Calculated properties

hexagonal Ba3MgSb2O9 (10-10) surface (No. 194), half a layer of Ba2Mg2 termination above O / r²SCAN / displacement of surface barium atoms away from the middle of the slab: -0.10 Å / displacement of surface magnesium atoms away from the middle of the slab: -0.49 Å
tetragonal YCuSb2 (100) surface (No. 129), YCuSb2 termination above YCuSb2 / r²SCAN / displacement of surface antimony atoms away from the middle of the slab: 0.27 Å / displacement of surface yttrium atoms away from the middle of the slab: -0.30 Å / displacement of surface copper atoms away from the middle of the slab: -0.53 Å